Simulation summary

TiMnPd6 [P4/mmm]
functional: DFT-LDA
remark: other calculations of this phase find no net moment
total magnetic moment: 4.12 μB per formula unit

RhCo2 [P-3m1]
functional: DFT (PBE)
net magnetic moment per formula unit: 4.07 μB

CaReF6 [R-3]
functional: B1WC
remark: other calculations of this phase find no net moment
total spin moment: 3.00 μB/formula unit

Li3 Pd1 Tl2 [P4/mmm]
functional: r2SCAN meta-GGA
total spin moment: 0.00 μB/formula unit

Al3 Mo1 Rh2 [P4/mmm]
functional: DFT-LDA
magnetic moment: 0.00 μB/formula unit

Hf9 O3 Re4 [P6_3/mmc]
functional: r2SCAN+rVV10
total magnetic moment: 0.00 μB/formula unit

CoNi3Se2S2 [Cmm2]
functional: optB86b-vdW
total magnetic moment per formula unit: 1.45 μB

Ba2 Bi3 Mg4 Sb1 [P3m1]
functional: r2SCAN meta-GGA
net moment: 0.00 μB/formula unit

Ba2 Cr1 Nb1 O6 [Fm-3m]
functional: r2SCAN+SOC
remark: not the ground state
net moment: 3.0 μB/formula unit

SiO2 [I-42d]
functional: r2SCAN meta-GGA
total magnetic moment per formula unit: 0.00 μB

Na1 O8 W2 Yb1 [I-4]
functional: r2SCAN meta-GGA
remark: the magnetic order is undecided
total magnetic moment: 1.00 μB per formula unit

B4 C1 Zr3 [R-3m]
functional: r2SCAN meta-GGA
magnetic moment per formula unit: 0.00 μB